Simulation summary

Task: estimate the r2SCAN+rVV10 result for melt-quenched amorphous Si92H8 (at.%, ρ = 2.414 g/cm³) (remark: a learned potential made the glass).
Answer: vibrational contribution to the entropy at room temperature 2.36 k_B per atom and E_ZPE 70.9 meV per atom

Q: What does r2SCAN give for a-Co66Fe20B14 (remark: a learned potential made the glass)?
A: The vibrational contribution to the entropy at room temperature is 3.20 k_B per atom and the E_ZPE is 44.8 meV per atom.